Simulation summary

At the mBEEF level, BaSrPt2O6 (space group P3m1) shows a unit cell volume of 154.0 Å³ and a number of formula units Z of 1.
At the PBE+U+D3(BJ) level, HfTiO₄ (hafnium titanate) (space group I4₁md) shows a unit cell volume of 279.0 Å³ and a number of atoms in the cell of 24.
At the DFT (PBEsol) level, Cd₆Te₃S₂Se (space group Cm) shows a unit cell volume (24 atoms) of 713.0 Å³.
At the r2SCAN+rVV10 level, Hf3Pd (space group Pm-3n) shows a unit cell volume (8 atoms) of 155.9 Å³ and a volume per atom of 19.49 Å³.